When triclinic Ti2(SO4)3 in P-1 is calculated with r2SCAN+U shifted to the HSE06 gap, the onset of direct absorption at 1 per μm is 3.07 eV, the computed onset above band gap is 0.18 eV, the onset of direct absorption at 10 per μm is 5.57 eV, the direct absorption at 589 nm is 0.00 per μm and the efficiency of an ideal solar cell 0.5 μm thick by direct absorption is 3.2 %.
When monoclinic K3MgZn2As3O12 in C2 is calculated with DFT (r2SCAN), the computed band gap is 3.89 eV.
We ran TM on rhombohedral HfCoNiSi3 in R3m and found that its density of states within about 0.2 eV of the Fermi level is 0.345 states/eV per atom.
We ran r2SCAN+rVV10 on rhombohedral FrYbSe2 in R-3m and found that its volume is 32.3 Å³/atom.
When monoclinic Y3Ge2Si2(0 0 1) surface in C2/m (13.4 Å film) is calculated with r2SCAN+SOC, the work function is 2.94 eV.
When tetragonal SrY2F8 in P4/mmm is calculated with hybrid DFT (HSE06), the computed least direct gap is 8.98 eV and the computed band gap with spin-orbit coupling is 8.98 eV.
When hexagonal ZrNiGe in P63mc is calculated with hybrid DFT (HSE06), the computed band gap is 0.00 eV.
When orthorhombic Hf3Ti2In in Cmmm is calculated with r2SCAN+rVV10, the volume is 20.1 Å³/atom.
When hole transport in orthorhombic Sr(OH)2 in Pnma is calculated with HSE06 with spin–orbit coupling, the Seebeck coefficient at 300 K (doping 1e+18 per cm³) is 716 μV/K, the Seebeck coefficient at 300 K (doping 1e+19 per cm³) is 518 μV/K, the Seebeck coefficient at 300 K (doping 1e+20 per cm³) is 320 μV/K and the Seebeck coefficient at 300 K (doping 1e+21 per cm³) is 129 μV/K.
When tetragonal BeGa2SiN4 in I-42m (on the lattice of BeAl2SiN4) is calculated with revM11, the computed band gap is 10.20 eV.
When orthorhombic Ca6Pt5Ag(0 1 0) surface in Cmmm (7.3 Å film) is calculated with hybrid DFT (HSE06) (remark: doubtful: the k-mesh, or the interpolation on it, may be too coarse), the density of states within about 0.2 eV of the Fermi level is 0.218 states/eV per atom.
We ran DFT (r2SCAN) on Ca2Ni9Ga in Cmmm and found that its formation energy is -0.17 eV/atom.
When hexagonal Ba3PtIn3Sn2 in P-62m is calculated with DFT (r2SCAN), the absorption of a small sphere in water (400 to 700 nm) is 17 μm²/μm³ and the absorption of a small sphere in water (700 to 1350 nm) is 4.6 μm²/μm³.
When tetragonal Sr2CuO3Cl in P4/nmm is calculated with r2SCAN+U+rVV10, the shear modulus is 50 GPa and the Young's modulus is 124 GPa.
When LuAl in Pm-3m (-1.6% uniaxial strain along [001]) is calculated with SevenNet-l3i5 (machine-learned potential), the energy relative to the unstrained cell is 0.202 meV/atom and the uniaxial stress, positive in tension is -0.203 GPa.
We ran HSE06 with spin–orbit coupling on monoclinic Zr2TiPd4As4 in Pm and found that its undoped Seebeck coefficient (third, 300 K) is -8 μV/K, its undoped Seebeck coefficient (third, 600 K) is -13 μV/K and its undoped Seebeck coefficient (third, 900 K) is -21 μV/K.
We ran r2SCAN+U on orthorhombic CuNi3O6 in Cmmm and found that its wavelength (dip in reflectance) is 490 nm and its reflectance (dip in reflectance) is 35 %.
We ran DFT (r2SCAN) on ZrTi3Sb2P2 in P3m1 and found that its interband ε2 (0.5 eV) is 57, its interband ε2 (0.75 eV) is 43, its interband ε2 (1 eV) is 35, its interband ε2 (1.25 eV) is 26, its interband ε2 (1.5 eV) is 21 and its interband ε2 (2 eV) is 16.
We ran DFT (PBEsol) on orthorhombic Y2IrNiAl(1 0 0) surface in Imm2 (6.2 Å film) and found that its surface energy is 1.57 J/m2.
We ran DFT (r2SCAN) on monoclinic Zn(H2PO2)2·H2O in P21/c and found that its elastic constant (C46) is 0.2 GPa.
When La3Rh2Zn9 in Immm is calculated with DFT (r2SCAN), the field gradient Vzz (Rh) is -4.70 ×10²¹ V/m² and the field gradient's asymmetry (Rh) is 0.92.
When tetragonal LiSrN in P42/mmc is calculated with DFT (r2SCAN), the bulk over shear modulus is 1.98, the longitudinal sound speed is 5.40 km/s, the transverse sound speed is 2.97 km/s, the mean sound speed is 3.31 km/s, the Debye temperature is 376 K and the minimum lattice thermal conductivity is 0.92 W/(m K).
We ran r2SCAN+rVV10 on Ba2YMnS5 in Cmc21 and found that its distance to the next valence band of its spin is 0.00 eV.
We ran DFT (r2SCAN) on trigonal MnCm6Si2S14 in P3 and found that its mean Bader charge (Mn) is 1.22 e, its mean Bader charge (Cm) is 1.89 e, its mean Bader charge (Si) is 2.72 e and its mean Bader charge (S) is -1.28 e.
When orthorhombic Ti2VO5 in Cmcm is calculated with r2SCAN+U, the magnetic moment is 0.38 μB/atom.
We ran r2SCAN+rVV10 on triclinic C12OBr10 in P-1 and found that its energy above hull is 264 meV/atom, its cohesive energy is 4.62 eV/atom and its density is 3.44 g/cm³.
When tetragonal YScV2O8 in I-4m2 is calculated with DFT (r2SCAN), the electron density of states mass is 1.2 m_e, the effective density of conduction states at 300 K is 3.2e+19 per cm³, the distance to the next conduction band is 0.66 eV, the hole mass is 4.0 m_e, the hole density of states mass is 5.5 m_e and the effective density of valence states at 300 K is 3.2e+20 per cm³.
We ran DFT (r2SCAN) on hexagonal Hf4AuC2Sb in P-6m2 and found that its computed band gap is 0.00 eV.
We ran r2SCAN+U on monoclinic Cu2Co3O5 in C2/m and found that its formation energy is -1.05 eV/atom.
When SnTa2O6 in Cm is calculated with r2SCAN with the gap of HSE06, with independent particles, the highest principal refractive index at 532 nm is 2.38.
We ran DFT (r2SCAN) on monoclinic GdAgSeS in P21 and found that its hole mass (along b) is 0.55 m_e, its hole mass (at 20° from the normal to the bc plane) is 0.64 m_e and its hole mass (at 12° from [10−1]) is 0.79 m_e.
When NiPd4Ag2 in Cmmm is calculated with DFT (r2SCAN), the magnetisation is 0.19 T and the spin polarisation at Fermi level is -39 %.